First-principles data

r²SCAN+U+rVV10 gives CuMg$_2$O$_3$ (space group P4/nmm) a cell volume of 111.7 Å³, a number of atoms in the cell of 12 and a volume per atom of 9.310 Å³.